Calculated properties

Crystal; Space group; Method; Result
TlCrWO6 (thallium chromium tungsten oxide); P312; r2SCAN+U; "thallium 6s occupation number per atom 0.7; VBM-referenced center of mass of the occupied Tl 6s partial DOS -6.34 eV; thallium 6p occupation number per atom 0.6; VBM-referenced center of mass of the occupied Tl 6p partial DOS -4.55 eV; chromium 3d occupation number per atom 4.1; VBM-referenced center of mass of the occupied Cr 3d partial DOS -2.14 eV"
CrFe2Zn; Cmmm; DFT (r2SCAN); "chromium 3d occupation number per atom 5.2; EF-referenced center of mass of the occupied Cr 3d partial DOS -2.17 eV; iron 3d occupation number per atom 6.8; EF-referenced center of mass of the occupied Fe 3d partial DOS -2.65 eV; zinc 3d occupation number per atom 10; EF-referenced center of mass of the occupied Zn 3d partial DOS -7.76 eV"
AtClGa; C2/m; r2SCAN+rVV10; "gallium 4s occupation number per atom 1.1; VBM-referenced center of mass of the occupied Ga 4s partial DOS -6.28 eV; gallium 4p occupation number per atom 1.7; astatine 6p occupation number per atom 4.9; VBM-referenced center of mass of the occupied At 6p partial DOS -1.95 eV; chlorine 3p occupation number per atom 5.4"
AsO6SrV; P-31c; DFT (r2SCAN); "oxygen 2p occupation number per atom 4.9; VBM-referenced center of mass of the occupied O 2p partial DOS -2.03 eV"
K2ZrSnTe4 (potassium zirconium tin telluride); P2/m; r2SCAN+rVV10; "tin 5p occupation number per atom 1.9; tellurium 5s occupation number per atom 1.8; EF-referenced center of mass of the occupied Te 5s partial DOS -11.26 eV; tellurium 5p occupation number per atom 4.7; EF-referenced center of mass of the occupied Te 5p partial DOS -2.73 eV"
intermetallic Sc2AuZn; P4/mmm; DFT (r2SCAN); "scandium 3d occupation number per atom 2.0; EF-referenced center of mass of the occupied Sc 3d partial DOS -2.01 eV; gold 5d occupation number per atom 9.6; EF-referenced center of mass of the occupied Au 5d partial DOS -5.26 eV; zinc 3d occupation number per atom 9.9; EF-referenced center of mass of the occupied Zn 3d partial DOS -7.35 eV"
Cs2F10ORu2; P2/c; DFT (r2SCAN); "cesium 5p occupation number per atom 6.0; VBM-referenced center of mass of the occupied Cs 5p partial DOS -5.08 eV; ruthenium 4d occupation number per atom 5.3; VBM-referenced center of mass of the occupied Ru 4d partial DOS -4.10 eV; oxygen 2p occupation number per atom 4.7; VBM-referenced center of mass of the occupied O 2p partial DOS -3.31 eV"
ordered Rb0.375K0.625H; R-3m; DFT (r2SCAN); "rubidium 4p occupation number per atom 6.0; VBM-referenced center of mass of the occupied Rb 4p partial DOS -10.45 eV; potassium 3p occupation number per atom 6.0; VBM-referenced center of mass of the occupied K 3p partial DOS -13.11 eV; hydrogen 1s occupation number per atom 1.6; VBM-referenced center of mass of the occupied H 1s partial DOS -0.46 eV"
CaPd2Sb (calcium palladium antimonide); Pnma; DFT (r2SCAN); "palladium 4d occupation number per atom 9.5; EF-referenced center of mass of the occupied Pd 4d partial DOS -3.07 eV; antimony 5s occupation number per atom 1.6; EF-referenced center of mass of the occupied Sb 5s partial DOS -10.24 eV; antimony 5p occupation number per atom 3.8; EF-referenced center of mass of the occupied Sb 5p partial DOS -3.60 eV"
Ge2O7Y2; P-1; DFT (r2SCAN); "oxygen 2p occupation number per atom 5.0; VBM-referenced center of mass of the occupied O 2p partial DOS -2.28 eV"
Ir5Ga2Si (iridium gallium silicide); Pbam; DFT (r2SCAN); "silicon 3p occupation number per atom 2.7; EF-referenced center of mass of the occupied Si 3p partial DOS -5.39 eV"
Ag2NiRhF8 (silver nickel rhodium fluoride); P2/m; r2SCAN+U; "silver 4d occupation number per atom 9.7; EF-referenced center of mass of the occupied Ag 4d partial DOS -1.82 eV; nickel 3d occupation number per atom 8.1; EF-referenced center of mass of the occupied Ni 3d partial DOS -3.13 eV; rhodium 4d occupation number per atom 7.0; EF-referenced center of mass of the occupied Rh 4d partial DOS -2.36 eV"